Calculated properties

[HSE06 hybrid DFT] CdAs2 [I4122]: valence band complexity factor N_v*K* from HSE06 = 1.1, m_h* in the lightest direction (HSE06) = 0.31 mₑ, HSE06 hole effective mass along the heaviest direction = 0.69 mₑ, HSE06 minimum direct VB1–VB2 splitting near the VBM = 0.40 eV, assured hole Fermi surface complexity factor (HSE06) = 1.0, assured HSE06 hole DOS effective mass = 0.25 mₑ